Calculated properties

Crystal & Symmetry & System & Theory & Remark & Result \\
\hline
C8H7CoNO5 & P-1 & - & r2SCAN+rVV10 & - & bulk modulus B 32 GPa \\
C$_6$H$_6$O$_2$S & No. 14 & - & r2SCAN+rVV10 & - & effective mass of electrons 4.20 m₀ \\
bismuth indium gallium sulfide BiIn$_2$GaS$_6$ & No. 11 & (001) face, S termination above S and Bi & r2SCAN+rVV10 & - & energy separation of unfilled surface states below the conduction-band bottom 0.34 eV; mean in-plane tensile surface stress 0.9 N/m \\
SrAs$_2$O$_6$ & No. 162 & O vacancy defect (Vac$_{O}$) & r2SCAN with HSE06 band edges & - & (+2/+1) CTL above the VBM 3.05 eV; (+2/+1) CTL below the CBM 2.54 eV; (+1/0) CTL above the VBM 3.10 eV; (+1/0) CTL below the CBM 2.50 eV; (0/−1) CTL above the VBM 4.45 eV; (0/−1) CTL below the CBM 1.14 eV \\
cesium silver chromium chloride CsAg$_2$CrCl$_8$ & No. 2 & - & r2SCAN+U+rVV10 & - & electron effective mass at 11° from [1$\bar{1}$$\bar{1}$] 7.7 m₀; electron effective mass at 19° from the normal to the ac plane 16 m₀ \\
Ta2Cr3Fe & R-3m & - & MACE-MPA-0 (machine-learned potential) & - & elastic stiffness constant C$_{44}$ 76.38 GPa; Poisson's ratio (Voigt–Reuss–Hill average) 0.340; aggregate compressional wave velocity V$_P$ 5.209 km/s; polycrystalline transverse sound velocity 2.567 km/s; Debye temperature (elastic) 358.7 K \\
NiSbAsO$_6$ & No. 163 & - & r2SCAN+U & - & As 4s PDOS per atom integrated over occupied states 0.7; occupied As 4s band center relative to the valence band maximum -9.71 eV; As 4p PDOS per atom integrated over occupied states 1.1; occupied As 4p band center relative to the valence band maximum -5.60 eV; O 2p PDOS per atom integrated over occupied states 5.0; occupied O 2p band center relative to the valence band maximum -2.88 eV \\
K$_3$PO$_3$S & No. 161 & - & r2SCAN shifted to the HSE06 gap & - & refractive index n (λ → ∞) 1.64; high-frequency dielectric constant 2.68; refractive index at 589 nm 1.66; birefringence Δn at long wavelengths 0.067; Δn at 589 nm 0.074; reciprocal dispersive power 40 \\
calcium scandium oxide CaSc$_2$O$_4$ & No. 62 & - & derived from the RPA on formation and cohesion (on r2SCAN's orbitals) & - & E$_{form}$(RPA) normalised by the number of O atoms -6.49 eV \\
ZnGeN$_2$ & No. 14 & electron carriers & HSE06 + SOC & - & 300 K Seebeck coefficient when doped to 1e+18 carriers per cubic centimeter -304 μV K⁻¹; 300 K Seebeck coefficient when doped to 1e+19 carriers per cubic centimeter -129 μV K⁻¹; 300 K Seebeck coefficient when doped to 1e+20 carriers per cubic centimeter -34 μV K⁻¹ \\
K4B10O15(OH)4 & C2/c & K vacancy, site 8f at 0.22 0.39 0.35 & HSE06 & further charges may be stable & (0/−1) CTL above the VBM 1.22 eV; (0/−1) CTL below the CBM 5.79 eV \\
Ba3FeUS6 & R-3c & - & r2SCAN+rVV10 & - & shortest Fe–S bond length 2.54 Å; shortest U–S bond length 2.71 Å; shortest Ba–S bond length 3.15 Å \\